First-principles data

1. zincblende InP: DFT-r2SCAN calculated band gap Eg 1.1 eV [measured: band gap 1.42 eV]